Calculated properties

zinc-blende AlP, biaxial ε_∥ = +0.8%, (001) plane | GFN1-xTB (tight binding) | wavenumber of the lowest-lying optical phonon at the Brillouin zone centre (negative if imaginary) 363.2 1/cm
K4Cs3I [R-3m] | DFT (r2SCAN) | total magnetic moment per atom 0.00 Bohr magnetons per atom
BaSiN2 [Cmce] | DFT-LDA (remark: without LO-TO splitting) | top zone-centre optical mode 1083 1/cm
OsTiSrKO6 [P4/nmm] | r2SCAN+U | average volume per atom 12.0 A^3/atom
In2MgTe4 [I-4] | DFT (PBE) | density ρ 4.91 g/cc | cohesive energy E_c 2.75 eV atom⁻¹ [measured: In2MgTe4 (β-Cu2HgI4 type, I-42m): density 5.39 g/cm³]
GdBS3 [P-1] | DFT (r2SCAN) | ΔH_f -1.35 eV atom⁻¹
Sn7Co2La3 [Cmmm] | DFT (r2SCAN) | density ρ 7.64 g/cc | decomposition energy ΔE_d (compound minus competing phases) 4 meV/atom | cohesive energy E_c 4.22 eV atom⁻¹ | Fermi-level density of states 0.60 per eV per atom
IrO2 [P42/mnm], W at the Ir position (WIr), substituted fraction x = 1/8 | DFT-LDA (remark: doubtful: it includes the strain energy of another functional's geometry) | energy of substitution -3.27 eV
B1 InSe | r2SCAN+rVV10 | density ρ 6.50 g/cc | decomposition energy ΔE_d (compound minus competing phases) 98 meV/atom | cohesive energy E_c 3.23 eV atom⁻¹ | Fermi-level density of states 0.50 per eV per atom [measured: InSe (rhombohedral, R3m): density 5.53 g/cm³]
MgAlB2 [R3m] | DFT (r2SCAN) | density ρ 2.65 g/cc | decomposition energy ΔE_d (compound minus competing phases) 51 meV/atom | cohesive energy E_c 4.51 eV atom⁻¹ | Fermi-level density of states 0.20 per eV per atom
PtLiH [P4/mmm] | DFT (r2SCAN) | average volume per atom 9.7 A^3/atom
AlMgKP2 [C2/m] | LAK | average volume per atom 23.9 A^3/atom
BePt2Li [Fm-3m] | DFT (r2SCAN) | electrical resistivity due to phonon scattering at 300 K in the direction of highest conductivity, calculated with r²SCAN 2.69 μΩ-cm | ρ_max/ρ_min over crystal directions in r2SCAN 1 | electrical resistivity due to phonon scattering at 77 K, calculated with Ziman's formula and the r2SCAN functional 0.39 μΩ-cm | phonon-limited temperature coefficient of resistivity α (r2SCAN, 300 K) 0.40 % per K | electron transport lifetime τ_tr at 300 K (Drude model, r2SCAN) 30.0 fs | r2SCAN plasma frequency 7.79 eV
Ir3Sc2Ge [P63/mmc] | DFT (r2SCAN) | density ρ 12.52 g/cc | cohesive energy E_c 6.46 eV atom⁻¹ | Fermi-level density of states 0.515 per eV per atom
perovskite MgKF3 [Pm-3m], 3 GPa | DFT (PBEsol) (remark: doubtful) | hole effective mass m_h* harmonically averaged over directions 2.363 m_0
Hf2Ni2P [Cmcm] | DFT (r2SCAN) | density ρ 11.05 g/cc | decomposition energy ΔE_d (compound minus competing phases) 116 meV/atom | cohesive energy E_c 5.89 eV atom⁻¹ | Fermi-level density of states 0.66 per eV per atom
NbSe [P-6m2] | DFT (PBE) | ΔH_f -0.57 eV atom⁻¹
CrSeO4 [Pm] | hybrid DFT (HSE06) | theoretical bandgap 2.59 eV
scheelite-type Mo2LaNaO8 [I-4] | DFT (r2SCAN) | ΔH_f -2.63 eV atom⁻¹
YBr2 [I4/mmm] | r2SCAN+rVV10 | theoretical bandgap 0.00 eV
IrPtB [Fddd] | DFT (r2SCAN) | total magnetic moment per atom 0.00 Bohr magnetons per atom
In7Nb2C [R-3m] | DFT (r2SCAN) | total magnetic moment per atom 0.00 Bohr magnetons per atom
Au2Hg3S4 [P-42c] | r2SCAN+rVV10 | total magnetic moment per atom 0.00 Bohr magnetons per atom
MgGeN2 [R-3m], +3% biaxial strain in the (0001) plane, other dimensions held | GLLB-SC | hole effective mass m_h* harmonically averaged over directions 0.595 m_0
SnHg3F6 [C2/m] | DFT (r2SCAN) | density ρ 7.78 g/cc | decomposition energy ΔE_d (compound minus competing phases) -22 meV/atom | cohesive energy E_c 2.93 eV atom⁻¹
Pb3CaSe4 [Pm-3m] | DFT (PBEsol) | density ρ 7.301 g/cc | mean NN distance 3.029 angstrom | cell parameter a 6.058 angstrom | mean bond length at the Ca site for 6-fold coordination 3.029 angstrom | mean bond length at the Pb site for 6-fold coordination 3.029 angstrom
Fe2Cu3O8 [R3m] | DFT (r2SCAN) | theoretical bandgap 0.00 eV
MoVSi [F-43m], constrained to the VCoSi lattice | DFT (PBE) | theoretical bandgap 0.00 eV
Al2PbTe4 [I422] | r2SCAN+rVV10 | average volume per atom 32.0 A^3/atom
In2Au4Sr [I4/mmm] | PBEsol, Reuss's bound at 300 K | B_R (300 K, PBEsol) 78.9 GPa
Os2CaO6 [P-31m], transition: Néel | r2SCAN linear response | Curie-Weiss temperature from linear response -1036 K | width of the magnon spectrum calculated by linear response 159 meV | spin-wave velocity (linear response) 57.4 km/s
YScN2 [P4/mmm], -4.5% uniaxial strain along [100] | DFT (PBEsol) | E(ε) − E(0) 29.51 meV/atom | uniaxial stress σ (positive in tension) -16.47 GPa